Calculations on monoclinic N6Sc2TaZr3 (C2/m, No. 12) with r²SCAN yield a n(Sc 3d) per atom summed over filled states of 1.5, a barycentre of the filled part of the Sc 3d band referenced to the Fermi energy of -4.37 eV, a n(Zr 4d) per atom summed over filled states of 2.4, a barycentre of the filled part of the Zr 4d band referenced to the Fermi energy of -4.32 eV, a n(Ta 5d) per atom summed over filled states of 3.2 and a barycentre of the filled part of the Ta 5d band referenced to the Fermi energy of -4.43 eV. Calculations on trigonal Br3La4S2 (P-3m1, No. 164) with r²SCAN+rVV10 yield a n(La 5d) per atom summed over filled states of 2.1, a barycentre of the filled part of the La 5d band referenced to the Fermi energy of -3.26 eV, a n(La 4f) per atom summed over filled states of 0.2, a barycentre of the filled part of the La 4f band referenced to the Fermi energy of -2.45 eV, a n(S 3p) per atom summed over filled states of 4.3 and a barycentre of the filled part of the S 3p band referenced to the Fermi energy of -4.97 eV. Calculations on SrBiRhO6 (P-31c) with r²SCAN yield a n(Bi 6s) per atom summed over filled states of 1.1, a barycentre of the filled part of the Bi 6s band referenced to the Fermi energy of -9.22 eV, a n(Bi 6p) per atom summed over filled states of 1.1, a barycentre of the filled part of the Bi 6p band referenced to the Fermi energy of -4.62 eV, a n(Rh 4d) per atom summed over filled states of 6.6 and a barycentre of the filled part of the Rh 4d band referenced to the Fermi energy of -4.38 eV. With r²SCAN, we obtain for orthorhombic Ir2Rh3V3 (Immm, No. 71) a n(V 3d) per atom summed over filled states of 3.8, a barycentre of the filled part of the V 3d band referenced to the Fermi energy of -2.17 eV, a n(Rh 4d) per atom summed over filled states of 8.2, a barycentre of the filled part of the Rh 4d band referenced to the Fermi energy of -3.07 eV, a n(Ir 5d) per atom summed over filled states of 7.9 and a barycentre of the filled part of the Ir 5d band referenced to the Fermi energy of -3.63 eV. With r²SCAN+rVV10, we obtain for C13H24ClNO (P-1) a n(C 2p) per atom summed over filled states of 3.0, a C 2p-band center vs. VBM (occupied states) of -4.45 eV, a n(H 1s) per atom summed over filled states of 0.7, a H 1s-band center vs. VBM (occupied states) of -4.92 eV, a n(O 2p) per atom summed over filled states of 5.0 and an O 2p-band center vs. VBM (occupied states) of -2.89 eV. Calculations on monoclinic Ca2Cl8PbSn (P2/m, No. 10) with r²SCAN+rVV10 yield a n(Pb 6s) per atom summed over filled states of 2.0, a Pb 6s-band center vs. VBM (occupied states) of -6.41 eV, a n(Pb 6p) per atom summed over filled states of 1.2, a n(Sn 5s) per atom summed over filled states of 2.0, a Sn 5s-band center vs. VBM (occupied states) of -4.35 eV and a n(Sn 5p) per atom summed over filled states of 1.3. Calculations on orthorhombic CsS3ScZn (Cmcm, No. 63) with r²SCAN+rVV10 yield a n(Cs 5p) per atom summed over filled states of 6.0, a Cs 5p-band center vs. VBM (occupied states) of -7.75 eV, a n(Zn 3d) per atom summed over filled states of 10, a Zn 3d-band center vs. VBM (occupied states) of -6.24 eV, a n(Sc 3d) per atom summed over filled states of 1.6 and a n(S 3p) per atom summed over filled states of 5.0. With r²SCAN, we obtain for monoclinic ordered Sc3SiTe1.5Se0.5 (C2/m, No. 12) a n(Sc 3d) per atom summed over filled states of 1.8, a barycentre of the filled part of the Sc 3d band referenced to the Fermi energy of -2.64 eV, a n(Si 3p) per atom summed over filled states of 3.4, a barycentre of the filled part of the Si 3p band referenced to the Fermi energy of -2.10 eV, a n(Te 5s) per atom summed over filled states of 1.7 and a barycentre of the filled part of the Te 5s band referenced to the Fermi energy of -12.28 eV. With r²SCAN, we obtain for orthorhombic Al3La3Zn2 (Cmcm, No. 63) a n(Al 3p) per atom summed over filled states of 2.4 and a barycentre of the filled part of the Al 3p band referenced to the Fermi energy of -1.80 eV. Calculations on tetragonal BaP2S8U (P4_2/mbc, No. 135) with r²SCAN+rVV10 yield a n(Ba 5p) per atom summed over filled states of 6.0, a Ba 5p-band center vs. VBM (occupied states) of -12.22 eV, a n(U 6d) per atom summed over filled states of 2.3, a n(U 5f) per atom summed over filled states of 2.8, a U 5f-band center vs. VBM (occupied states) of -0.59 eV and a n(P 3p) per atom summed over filled states of 2.8. Calculations on orthorhombic AlLiNa2P2 (Cmce, No. 64) with r²SCAN yield a n(Al 3p) per atom summed over filled states of 2.0, a n(P 3p) per atom summed over filled states of 4.4 and a P 3p-band center vs. VBM (occupied states) of -1.70 eV. Calculations on monoclinic GaRhY2 (P2_1/m, No. 11) with r²SCAN yield a n(Ga 4p) per atom summed over filled states of 2.3 and a barycentre of the filled part of the Ga 4p band referenced to the Fermi energy of -2.02 eV. With r²SCAN+U, we obtain for trigonal Ac3CoCu2O9 (P-3m1, No. 164) a n(Cu 3d) per atom summed over filled states of 9.0, a barycentre of the filled part of the Cu 3d band referenced to the Fermi energy of -3.61 eV, a n(Co 3d) per atom summed over filled states of 7.0, a barycentre of the filled part of the Co 3d band referenced to the Fermi energy of -3.87 eV, a n(Ac 6d) per atom summed over filled states of 1.0 and a barycentre of the filled part of the Ac 6d band referenced to the Fermi energy of -3.40 eV. With r²SCAN, we obtain for orthorhombic FrH2O2P (Pnma, No. 62) a n(H 1s) per atom summed over filled states of 1.1, a H 1s-band center vs. VBM (occupied states) of -3.68 eV, a n(P 3p) per atom summed over filled states of 1.9, a P 3p-band center vs. VBM (occupied states) of -4.64 eV, a n(O 2p) per atom summed over filled states of 5.1 and an O 2p-band center vs. VBM (occupied states) of -1.62 eV. Calculations on MgBi2 (Cmcm) with r²SCAN+rVV10 yield a n(Bi 6s) per atom summed over filled states of 1.9, a barycentre of the filled part of the Bi 6s band referenced to the Fermi energy of -10.72 eV, a n(Bi 6p) per atom summed over filled states of 3.5 and a barycentre of the filled part of the Bi 6p band referenced to the Fermi energy of -2.40 eV. With r²SCAN, we obtain for Y3Rh8Bi (R3m) a n(Y 4d) per atom summed over filled states of 2.0, a barycentre of the filled part of the Y 4d band referenced to the Fermi energy of -2.60 eV, a n(Rh 4d) per atom summed over filled states of 8.3, a barycentre of the filled part of the Rh 4d band referenced to the Fermi energy of -2.51 eV, a n(Bi 6s) per atom summed over filled states of 1.7 and a barycentre of the filled part of the Bi 6s band referenced to the Fermi energy of -11.43 eV. Calculations on monoclinic F3Fe2O (C2, No. 5) with r²SCAN+U yield a n(Fe 3d) per atom summed over filled states of 5.9, a Fe 3d-band center vs. VBM (occupied states) of -5.32 eV, a n(O 2p) per atom summed over filled states of 5.2, an O 2p-band center vs. VBM (occupied states) of -3.79 eV, a n(F 2p) per atom summed over filled states of 5.7 and a F 2p-band center vs. VBM (occupied states) of -5.87 eV. Calculations on triclinic C13H14AgF3N2O5S (P-1, No. 2) with r²SCAN+rVV10 yield a n(Ag 4d) per atom summed over filled states of 9.8, an Ag 4d-band center vs. VBM (occupied states) of -2.13 eV, a n(C 2p) per atom summed over filled states of 2.7, a C 2p-band center vs. VBM (occupied states) of -5.70 eV, a n(O 2p) per atom summed over filled states of 4.6 and an O 2p-band center vs. VBM (occupied states) of -4.15 eV. Calculations on tetragonal LuMo4Na5O16 (I4_1/a, No. 88) with r²SCAN yield a n(Lu 5d) per atom summed over filled states of 1.1, a Lu 5d-band center vs. VBM (occupied states) of -2.88 eV, a n(Lu 4f) per atom summed over filled states of 14, a Lu 4f-band center vs. VBM (occupied states) of -1.58 eV, a n(Mo 4d) per atom summed over filled states of 3.4 and a Mo 4d-band center vs. VBM (occupied states) of -3.65 eV. With r²SCAN+U, we obtain for monoclinic K3MgO9Pu2 (Cm, No. 8) a n(O 2p) per atom summed over filled states of 4.7 and an O 2p-band center vs. VBM (occupied states) of -2.60 eV. With r²SCAN, we obtain for monoclinic BaGaLaO4 (P2_1/m, No. 11) a n(Ba 5p) per atom summed over filled states of 5.9, a Ba 5p-band center vs. VBM (occupied states) of -10.77 eV, a n(La 5d) per atom summed over filled states of 1.2, a La 5d-band center vs. VBM (occupied states) of -2.02 eV, a n(La 4f) per atom summed over filled states of 0.2 and a La 4f-band center vs. VBM (occupied states) of -1.22 eV. Calculations on triclinic C12H9Ag3As2N2O12 (P-1, No. 2) with r²SCAN+rVV10 yield a n(As 4p) per atom summed over filled states of 1.4, an As 4p-band center vs. VBM (occupied states) of -5.99 eV, a n(O 2p) per atom summed over filled states of 4.7, an O 2p-band center vs. VBM (occupied states) of -4.53 eV, a n(N 2p) per atom summed over filled states of 1.8 and a N 2p-band center vs. VBM (occupied states) of -9.25 eV. With r²SCAN, we obtain for tetragonal ordered Pd3In0.75Al0.25 (P4/mmm, No. 123) a n(Pd 4d) per atom summed over filled states of 9.3, a barycentre of the filled part of the Pd 4d band referenced to the Fermi energy of -2.57 eV, a n(In 5s) per atom summed over filled states of 1.1, a barycentre of the filled part of the In 5s band referenced to the Fermi energy of -5.96 eV, a n(In 5p) per atom summed over filled states of 1.9 and a barycentre of the filled part of the In 5p band referenced to the Fermi energy of -3.62 eV. Calculations on orthorhombic Ga2TiZr2 (Immm, No. 71) with r²SCAN yield a n(Zr 4d) per atom summed over filled states of 3.0, a barycentre of the filled part of the Zr 4d band referenced to the Fermi energy of -1.41 eV, a n(Ti 3d) per atom summed over filled states of 2.8, a barycentre of the filled part of the Ti 3d band referenced to the Fermi energy of -1.29 eV, a n(Ga 4s) per atom summed over filled states of 1.1 and a barycentre of the filled part of the Ga 4s band referenced to the Fermi energy of -6.68 eV. Calculations on NaLiB4O7 (Fdd2) with r²SCAN yield a n(B 2p) per atom summed over filled states of 1.1, a B 2p-band center vs. VBM (occupied states) of -5.04 eV, a n(O 2p) per atom summed over filled states of 4.9 and an O 2p-band center vs. VBM (occupied states) of -3.00 eV. Calculations on rhombohedral Ag4CaGa2 (R-3m, No. 166) with r²SCAN yield a n(Ag 4d) per atom summed over filled states of 9.8, a barycentre of the filled part of the Ag 4d band referenced to the Fermi energy of -5.08 eV, a n(Ga 4s) per atom summed over filled states of 1.5, a barycentre of the filled part of the Ga 4s band referenced to the Fermi energy of -6.37 eV, a n(Ga 4p) per atom summed over filled states of 2.8 and a barycentre of the filled part of the Ga 4p band referenced to the Fermi energy of -2.51 eV. With r²SCAN, we obtain for cubic GaMgSc2 (Fm-3m, No. 225) a n(Sc 3d) per atom summed over filled states of 2.0, a barycentre of the filled part of the Sc 3d band referenced to the Fermi energy of -1.39 eV, a n(Ga 4s) per atom summed over filled states of 1.3, a barycentre of the filled part of the Ga 4s band referenced to the Fermi energy of -6.60 eV, a n(Ga 4p) per atom summed over filled states of 3.1 and a barycentre of the filled part of the Ga 4p band referenced to the Fermi energy of -2.28 eV. With r²SCAN+rVV10, we obtain for rhombohedral Cl6TeTl8 (R-3, No. 148) a n(Tl 6s) per atom summed over filled states of 1.8, a Tl 6s-band center vs. VBM (occupied states) of -4.54 eV, a n(Tl 6p) per atom summed over filled states of 0.9, a n(Te 5s) per atom summed over filled states of 1.7, a Te 5s-band center vs. VBM (occupied states) of -9.79 eV and a n(Te 5p) per atom summed over filled states of 4.4. Calculations on monoclinic Ca2RhSn2 (C2/m, No. 12) with r²SCAN yield a n(Rh 4d) per atom summed over filled states of 8.6, a barycentre of the filled part of the Rh 4d band referenced to the Fermi energy of -2.11 eV, a n(Sn 5s) per atom summed over filled states of 1.6, a barycentre of the filled part of the Sn 5s band referenced to the Fermi energy of -7.35 eV, a n(Sn 5p) per atom summed over filled states of 3.3 and a barycentre of the filled part of the Sn 5p band referenced to the Fermi energy of -2.19 eV. Calculations on triclinic Br8Np2Tl (P-1, No. 2) with r²SCAN+U yield a n(Tl 6s) per atom summed over filled states of 2.0, a barycentre of the filled part of the Tl 6s band referenced to the Fermi energy of -3.84 eV, a n(Tl 6p) per atom summed over filled states of 0.7, a n(Np 6d) per atom summed over filled states of 1.9, a n(Np 5f) per atom summed over filled states of 4.0 and a barycentre of the filled part of the Np 5f band referenced to the Fermi energy of -1.11 eV. With r²SCAN, we obtain for tetragonal BaPdSi2Zn (I-4m2, No. 119) a n(Si 3p) per atom summed over filled states of 3.4 and a barycentre of the filled part of the Si 3p band referenced to the Fermi energy of -2.72 eV. Calculations on TbS2 (P4/nmm) with r²SCAN yield a n(Tb 5d) per atom summed over filled states of 1.9, a n(S 3p) per atom summed over filled states of 4.5 and a barycentre of the filled part of the S 3p band referenced to the Fermi energy of -3.41 eV.